Simulation summary

Q: What does r2SCAN meta-GGA give for CaTi₃O₇ (No. 62)?
A: The total spin moment is 0.00 μB/formula unit.

Q: What does r2SCAN+rVV10 give for MnScInTe₃ (No. 11)?
A: The total spin moment is 0.00 μB/formula unit.

Q: What does r2SCAN meta-GGA give for NiRhAl₂ (No. 123)?
A: The total spin moment is 0.00 μB/formula unit.

Task: estimate the r2SCAN meta-GGA result for TaNb₂O₃ (No. 189).
Answer: total spin moment 0.00 μB/formula unit

Task: estimate the r2SCAN+rVV10 result for PdNi (No. 221) (remark: another spin order may be lower).
Answer: total spin moment 1.14 μB/formula unit

Task: estimate the r2SCAN+rVV10 result for MgAuAs (Pnma).
Answer: total spin moment 0.00 μB/formula unit

Q: What does r2SCAN meta-GGA give for ZnGeSiO5 (R3)?
A: The total spin moment is 0.00 μB/formula unit.

Task: estimate the r2SCAN+rVV10 result for Rb₃Al₁₁O₁₈ (No. 12).
Answer: total spin moment 0.00 μB/formula unit

Q: What does r2SCAN+U give for CrVO₄ (No. 9)?
A: The total spin moment is 3.0 μB/formula unit.

Task: estimate the GGA-PBE result for Mn₂IrPd (No. 123).
Answer: total spin moment 0.00 μB/formula unit

Task: estimate the r2SCAN meta-GGA result for Ti₆CuCd (No. 200).
Answer: total spin moment 0.00 μB/formula unit

Task: estimate the r2SCAN meta-GGA result for Cu₂Ni₃Se₈ (No. 166).
Answer: total spin moment 0.00 μB/formula unit

Q: What does r2SCAN+rVV10 give for SrOsPH (No. 129)?
A: The total spin moment is 0.00 μB/formula unit.

Task: estimate the r2SCAN meta-GGA result for Zr₂NiCu (No. 11).
Answer: total spin moment 0.00 μB/formula unit

Q: What does r2SCAN+U give for CaV₂O₅ (No. 59)?
A: The total spin moment is 0.00 μB/formula unit.

Task: estimate the r2SCAN meta-GGA result for Na₂AuGa (No. 194).
Answer: total spin moment 0.00 μB/formula unit

Task: estimate the r2SCAN+rVV10 result for Li6ZnSi3Te2Se8 (C2).
Answer: total spin moment 0.00 μB/formula unit

Q: What does r2SCAN+U give for Ba₂₄RhV₇O₄₀ (No. 119)?
A: The total spin moment is 10.00 μB/formula unit.

Task: estimate the r2SCAN meta-GGA result for SrAu₃Ga₄ (No. 123).
Answer: total spin moment 0.00 μB/formula unit

Q: What does rev-vdW-DF2 give for TlSbO₂ (No. 99)?
A: The total spin moment is 0.00 μB/formula unit.

Task: estimate the r2SCAN meta-GGA result for Ca2Pd2H (P4/mmm).
Answer: total spin moment 0.00 μB/formula unit

Q: What does r2SCAN meta-GGA give for TlCu6VO8 (Imm2) (remark: another spin order may be lower)?
A: The total spin moment is 3.66 μB/formula unit.

Q: What does DFT-LDA give for Lu₃GaO₆ (No. 36)?
A: The total spin moment is 0.00 μB/formula unit.

Task: estimate the r2SCAN meta-GGA result for Zr₅Ga₂Sn (No. 140).
Answer: total spin moment 3.82 μB/formula unit

Task: estimate the r2SCAN meta-GGA result for Fe₃Co₄Ge (No. 123).
Answer: total spin moment 15.79 μB/formula unit

Task: estimate the r2SCAN meta-GGA result for NaCaFe₂Te₄ (No. 10).
Answer: total spin moment 0.00 μB/formula unit

Task: estimate the r2SCAN meta-GGA result for Lu2Sc2ReNi3 (Pn-3m).
Answer: total spin moment 0.00 μB/formula unit

Q: What does optB86b-vdW give for TlGaCl4 (I41/a)?
A: The total spin moment is 0.00 μB/formula unit.

Q: What does r2SCAN+rVV10 give for CsLiZn₁₂Al₂ (No. 189)?
A: The total spin moment is 0.00 μB/formula unit.

Task: estimate the r2SCAN+U result for FeTaV2O8 (Immm).
Answer: total spin moment 0.00 μB/formula unit

Task: estimate the r2SCAN meta-GGA result for KFeNpN₃ (No. 2).
Answer: total spin moment 0.00 μB/formula unit

Task: estimate the GGA-PBEsol result for GdRu₄Sn₆ (No. 121) (remark: other calculations of this phase find no net moment).
Answer: total spin moment 7.00 μB/formula unit